{"compound": "Cs3PaSe8 (cesium protactinium selenide)", "space_group": "I-42m", "method": "r²SCAN+rVV10", "E_above_hull [meV/atom]": 0.0, "cohesive energy (E_coh) [eV per atom]": 3.71, "density [g cm⁻³]": 4.91, "E_form (SOC) [eV per atom]": -1.149}